Calculated properties

intermetallic BaAgAu₁₀ (Pmmm) / DFT-r2SCAN / volume-normalized absorption cross section of a small nanosphere in water (400–700 nm): 24 μm²/μm³ / volume-normalized absorption cross section of a small nanosphere in water (700–1350 nm): 6.9 μm²/μm³
cobalt gold germanide (Co₂AuGe₄) (R3̄m) / DFT-r2SCAN / volume-normalized absorption cross section of a small nanosphere in water (400–700 nm): 14 μm²/μm³ / volume-normalized absorption cross section of a small nanosphere in water (700–1350 nm): 5.5 μm²/μm³
Sc3TaIr4 (I4/mmm) / DFT-r2SCAN / volume-normalized absorption cross section of a small nanosphere in water (400–700 nm): 16 μm²/μm³ / volume-normalized absorption cross section of a small nanosphere in water (700–1350 nm): 5.6 μm²/μm³
intermetallic AgAu₅ (Cm) / DFT-r2SCAN / volume-normalized absorption cross section of a small nanosphere in water (400–700 nm): 32 μm²/μm³ / volume-normalized absorption cross section of a small nanosphere in water (700–1350 nm): 0.90 μm²/μm³
intermetallic Y₂In₉Sn (P4/mmm) / DFT-r2SCAN / volume-normalized absorption cross section of a small nanosphere in water (400–700 nm): 9.3 μm²/μm³ / volume-normalized absorption cross section of a small nanosphere in water (700–1350 nm): 1.9 μm²/μm³
intermetallic BaGa (Pnma) / DFT-r2SCAN / volume-normalized absorption cross section of a small nanosphere in water (400–700 nm): 15 μm²/μm³ / volume-normalized absorption cross section of a small nanosphere in water (700–1350 nm): 4.9 μm²/μm³
intermetallic TiMnFe₂ (P4/mmm) / DFT-r2SCAN / volume-normalized absorption cross section of a small nanosphere in water (400–700 nm): 12 μm²/μm³ / volume-normalized absorption cross section of a small nanosphere in water (700–1350 nm): 4.4 μm²/μm³
zirconium vanadium arsenide (ZrVAs) (I4/mmm) / DFT-r2SCAN / volume-normalized absorption cross section of a small nanosphere in water (400–700 nm): 15 μm²/μm³ / volume-normalized absorption cross section of a small nanosphere in water (700–1350 nm): 4.5 μm²/μm³